DFT results

Zr4N5 [C2/m, #12]
functional: r²SCAN, harmonic, at constant volume
harmonic heat capacity at 298 K by r2SCAN: 172.8 J/(mol K)

CoIrPd [I4mm, #107]
functional: DFT-r2SCAN
energy above hull: 97 meV/atom
cohesive energy: 5.23 eV/atom
states at Fermi level: 0.75 per eV per atom
unenhanced Sommerfeld coefficient: 5.31 mJ/(mol K²)
density: 14.56 g/cm³
formation energy with spin-orbit coupling: 0.079 eV/atom

Ta2Zr2Ru [I4/mmm, #139]
functional: PBEsol+DMFT
electronic heat capacity coefficient γ: 12.480 mJ/(mol K²)

CaLa2Pd9 [R-3m, #166]
functional: DFT-r2SCAN
energy above hull: 57 meV/atom
cohesive energy: 4.59 eV/atom
states at Fermi level: 0.45 per eV per atom
unenhanced Sommerfeld coefficient: 12.7 mJ/(mol K²)
density: 9.29 g/cm³

YMg5In6 [Immm, #71]
functional: DFT-r2SCAN
energy above hull: 29 meV/atom
cohesive energy: 2.49 eV/atom
states at Fermi level: 0.39 per eV per atom
unenhanced Sommerfeld coefficient: 11.2 mJ/(mol K²)
density: 5.35 g/cm³

IrPd5 [Cmmm, #65]
functional: DFT-r2SCAN
energy above hull: 100 meV/atom
cohesive energy: 4.50 eV/atom
states at Fermi level: 1.51 per eV per atom
unenhanced Sommerfeld coefficient: 21.30 mJ/(mol K²)
density: 13.56 g/cm³
formation energy with spin-orbit coupling: 0.083 eV/atom

Sc4MoAl3 [I4/mmm, #139]
functional: PBEsol+DMFT
electronic heat capacity coefficient γ: 7.848 mJ/(mol K²)

Ni3CuAl3 [R3m], (11-20) surface, 5.3 Å film
functional: PBEsol+DMFT
electronic heat capacity coefficient γ: 35.133 mJ/(mol K²)